## Ca₂LaRh (Cmcm)
PET-OMAD-S (machine-learned potential) results
conventional cell volume: 486.1 Å³
number of atoms in the cell: 16

## IrRbS₂ (R3̄m)
LDA results
conventional cell volume (hexagonal axes): 240.2 Å³
number of atoms in the cell: 12
volume per atom: 20.02 Å³